Calculated properties

According to r²SCAN+rVV10, BaSrRu2Si2 in P4mm, no. 99 has a layer exfoliation energy of 35.0 meV/Å², an exfoliation energy per atom of 106 meV/atom, a Fermi-level DOS of the isolated layer of 0.27 per eV per atom, a band overlap energy of an isolated layer of 0.23 eV and a vacuum level shift ΔE_vac across the layer of 0.35 eV. According to r²SCAN+U+rVV10, FeMoCl6 in P-31c, no. 163 has a layer exfoliation energy of 12.5 meV/Å², an exfoliation energy per atom of 51 meV/atom, an exfoliation energy from a more stable stacking of 12.7 meV/Å² and an ionisation energy of the monolayer of 7.46 eV. According to r²SCAN+rVV10, ZrTiTe4 in P2/m, no. 10 has a layer exfoliation energy of 21.9 meV/Å², an exfoliation energy per atom of 96 meV/atom, a Fermi-level DOS of the isolated layer of 0.35 per eV per atom, a monolayer work function of 4.98 eV and a layer height h from lowest to highest nucleus of 3.54 Å. According to r²SCAN+rVV10, Ac2GeBr2 in P-3m1, no. 164 has a layer exfoliation energy of 12.7 meV/Å², an exfoliation energy per atom of 47 meV/atom, an ionisation energy of the monolayer of 4.71 eV and a 1L electron affinity of 3.93 eV. At the r²SCAN+rVV10 level, NbNi2TeSe2 in P2_1/m, no. 11 shows a layer exfoliation energy of 20.1 meV/Å², an exfoliation energy per atom of 64 meV/atom, an exfoliation energy from a more stable stacking of 22.6 meV/Å², a Fermi-level DOS of the isolated layer of 0.45 per eV per atom and a monolayer work function of 4.99 eV. At the r²SCAN+rVV10 level, KSr5Cr8P8 in Amm2, no. 38 shows a layer exfoliation energy of 37.0 meV/Å² and an exfoliation energy without dispersion correction of 27.8 meV/Å². According to r²SCAN+rVV10, Ti2TeS6 in C2/m, no. 12 has a layer exfoliation energy of 17.2 meV/Å², an exfoliation energy per atom of 63 meV/atom and an exfoliation energy from a more stable stacking of 19.0 meV/Å². According to r²SCAN+rVV10, Ra21Hg14Sb4 in Fmmm, no. 69 has a layer exfoliation energy of 44.3 meV/Å² and an exfoliation energy without dispersion correction of 35.8 meV/Å². According to r²SCAN+rVV10, C6H8O4Zn in P-1, no. 2 has a layer exfoliation energy of 11.5 meV/Å², an exfoliation energy per atom of 10 meV/atom, an ionisation energy of the monolayer of 6.23 eV, a 1L electron affinity of 0.63 eV and a layer height h from lowest to highest nucleus of 10.10 Å. At the r²SCAN+rVV10 level, Ca2IrAl in R3m, no. 160 shows a layer exfoliation energy of 41.3 meV/Å², an exfoliation energy per atom of 158 meV/atom, a Fermi-level DOS of the isolated layer of 0.57 per eV per atom, a monolayer work function of 2.84 eV and a layer height h from lowest to highest nucleus of 3.74 Å. At the r²SCAN+rVV10 level, indium monotelluride in C2/m, no. 12 shows a layer exfoliation energy of 18.0 meV/Å², an exfoliation energy per atom of 121 meV/atom and an exfoliation energy without layer relaxation of 24.5 meV/Å². At the r²SCAN+rVV10 level, C11H16Ag4I4N4 in P2/c, no. 13 shows a layer exfoliation energy of 17.4 meV/Å², an exfoliation energy per atom of 37 meV/atom and an ionisation energy of the monolayer of 4.85 eV. At the r²SCAN+rVV10 level, Ti2PSe2 in R-3m, no. 166 shows a layer exfoliation energy of 24.5 meV/Å², an exfoliation energy per atom of 53 meV/atom, a Fermi-level DOS of the isolated layer of 0.38 per eV per atom, a monolayer work function of 5.47 eV and a layer height h from lowest to highest nucleus of 5.95 Å. According to r²SCAN+rVV10, PtTiS4 in C2/m has a layer exfoliation energy of 20.2 meV/Å², an exfoliation energy per atom of 69 meV/atom and an exfoliation energy from a more stable stacking of 20.7 meV/Å². According to r²SCAN+rVV10, Sc(SeH)Se in Pmn21 has a layer exfoliation energy of 17.3 meV/Å², an exfoliation energy per atom of 45 meV/atom, an ionisation energy of the monolayer of 5.77 eV and a 1L electron affinity of 4.58 eV. According to r²SCAN+rVV10, MnPtSe4 in P2/m, no. 10 has a layer exfoliation energy of 20.3 meV/Å², an exfoliation energy per atom of 77 meV/atom and an ionisation energy of the monolayer of 5.59 eV. According to r²SCAN+rVV10, Ba4AsO in Cm, no. 8 has a layer exfoliation energy of 36.1 meV/Å², an exfoliation energy per atom of 180 meV/atom, a Fermi-level DOS of the isolated layer of 0.37 per eV per atom, a vacuum level shift ΔE_vac across the layer of 0.42 eV and a net magnetic moment of the monolayer of 0.33 μB per formula unit. According to r²SCAN+rVV10, C14H8N2O6U in P-1 has a layer exfoliation energy of 13.8 meV/Å², an exfoliation energy per atom of 34 meV/atom, an ionisation energy of the monolayer of 6.19 eV and a 1L electron affinity of 4.48 eV. At the r²SCAN+D4 level, tantalum triselenide in P2_1/m, no. 11 shows a layer exfoliation energy of 19.4 meV/Å² and an exfoliation energy without dispersion correction of 6.04 meV/Å². According to r²SCAN+rVV10, Ba2CuZn in P6_3/mmc, no. 194 has a layer exfoliation energy of 33.1 meV/Å², an exfoliation energy per atom of 145 meV/atom, an exfoliation energy from a more stable stacking of 33.3 meV/Å², a Fermi-level DOS of the isolated layer of 0.90 per eV per atom and a monolayer work function of 2.71 eV. According to r²SCAN+rVV10, GaSe2 in Pm has a layer exfoliation energy of 21.0 meV/Å², an exfoliation energy per atom of 92 meV/atom, a vacuum level shift ΔE_vac across the layer of 0.03 eV and a layer height h from lowest to highest nucleus of 3.27 Å.